When cubic BaSnO3 [Pm-3m] is calculated with vdW-DF3-opt1, the volume of the conventional unit cell is 71.12 Å³, the number of atoms in the cell is 5 and the volume per atom is 14.22 Å³.
We ran r2SCAN on rubidium cadmium palladium fluoride (Rb2CdPdF6) [Fm-3m] and found that its unit cell volume is 666.8 Å³, its number of formula units Z is 4 and its volume per atom is 16.67 Å³.
We ran AM05 on indium scandium aluminum nitride (InScAl3N5) [R3m] and found that its unit cell volume (hexagonal axes) is 365.6 Å³ and its number of atoms in the cell is 30.
When BiAg2SbF8 [I4/mmm] is calculated with r2SCAN, the volume of the conventional unit cell (Z = 2) is 355.9 Å³.
When Sc2GeS [P63/mmc] is calculated with HISS, the volume of the conventional unit cell is 158.2 Å³, the number of atoms in the cell is 8 and the volume per atom is 19.78 Å³.
When strontium yttrium selenide (SrY2Se3) [P-3m1] is calculated with r2SCAN+rVV10, the conventional cell volume is 153.1 Å³ and the number of atoms in the cell is 6.
When TaW5Cr [Fmm2] is calculated with GAM, the unit-cell volume is 437.9 Å³ and the number of formula units Z is 4.
We ran PET-OMAD-S (machine-learned potential) on SrAuSi [Pmma] and found that its cell volume V (6 atoms) is 142.2 Å³ and its volume per atom is 23.70 Å³.
We ran PBEsol on Mn3GaN (manganese gallium nitride) [Pm-3m] and found that its unit cell volume (Z = 1) is 51.57 Å³ and its volume per atom is 10.31 Å³.
When potassium lithium gallium fluoride (K2LiGaF6) [Fm-3m] is calculated with r2SCAN, the cell volume (40 atoms) is 496.4 Å³.
We ran PBEsol on TiGeSb [P4/nmm] and found that its volume of the unit cell is 110.0 Å³ and its number of atoms in the cell is 6.
We ran rVV10 on TeO2 (tellurium dioxide) [P42/mbc] and found that its unit-cell volume (Z = 8) is 398.4 Å³ and its volume per atom is 16.60 Å³.
When HCl (hydrogen chloride) [P4/nmm] is calculated with r2SCAN+D4, the cell volume V (Z = 2) is 81.36 Å³.
When the Mg-Pd compound Mg5Pd3 [Cmmm] is calculated with r2SCAN, the unit cell volume (Z = 2) is 269.1 Å³.
When Y4GaSbN [Cmcm] is calculated with r2SCAN, the cell volume V is 673.4 Å³ and the number of formula units Z is 4.
We ran SevenNet-0 (machine-learned potential) on hafnium titanium silicide (HfTi2Si2) [I4/mmm] and found that its volume of the unit cell (Z = 2) is 166.4 Å³.
We ran r2SCAN+rVV10 on Pb3O2Br2 [Pnma] and found that its unit cell volume is 703.4 Å³ and its number of formula units Z is 4.
When Sr6AgPt [P3] is calculated with PET-OMat-S (machine-learned potential), the conventional cell volume (Z = 3) is 1083 Å³.
When copper tin oxide (CuSnO2) [P4mm] is calculated with rev-vdW-DF2, the unit cell volume is 62.17 Å³ and the number of formula units Z is 1.
When potassium lithium mercury sulfide (K4Li2Hg2S5) [Imm2] is calculated with r2SCAN+rVV10, the volume of the unit cell (Z = 2) is 696.3 Å³ and the volume per atom is 26.78 Å³.
When the Mg-Ga compound Mg4Ga5 [C2/m] is calculated with r2SCAN, the volume of the conventional unit cell (Z = 2) is 343.1 Å³.
We ran MACE-MPA-0 (machine-learned potential) on B4NP3 [P3m1] and found that its unit cell volume is 82.96 Å³ and its number of formula units Z is 1.
When BeS (beryllium sulfide) [P-3m1] is calculated with MACE-MPA-0+D3(BJ) (machine-learned potential), the cell volume V is 60.10 Å³ and the number of atoms in the cell is 4.
We ran r2SCAN on the La-Pt-Ag compound La2PtAg [P21/m] and found that its unit cell volume (8 atoms) is 215.3 Å³.
We ran r2SCAN on magnesium rhodium antimonide (Mg2RhSb) [F-43m] and found that its unit-cell volume (16 atoms) is 285.4 Å³.
When Zn3BeSe2STe [Cm] is calculated with PET-MAD-S 1.6 (machine-learned potential), the unit cell volume (16 atoms) is 349.1 Å³.
We ran r2SCAN on vysotskite (palladium sulfide) [P42/m] and found that its unit-cell volume is 278.1 Å³ and its number of atoms in the cell is 16.
When C16H10ZnN4S4 [C2] is calculated with r2SCAN+D3(BJ), the volume of the unit cell (Z = 2) is 837.1 Å³ and the volume per atom is 11.96 Å³.
When Ta3W2Nb [P4/mmm] is calculated with r2SCAN, the cell volume V is 103.2 Å³ and the number of formula units Z is 1.
When barium silver aluminum selenide (BaAg2AlSe4) [I222] is calculated with PET-MAD-S 1.6 (machine-learned potential) (remark: doubtful), the volume of the unit cell is 417.7 Å³, the number of atoms in the cell is 16 and the volume per atom is 26.10 Å³.
When indium gallium antimonide (In3GaSb4) [I-42m] is calculated with MS1, the unit cell volume is 1073 Å³, the number of atoms in the cell is 32 and the volume per atom is 33.54 Å³.
When the Sc-Os-Au compound Sc3Os2Au [P4/mmm] is calculated with r2SCAN+SOC, the conventional cell volume (Z = 1) is 103.6 Å³.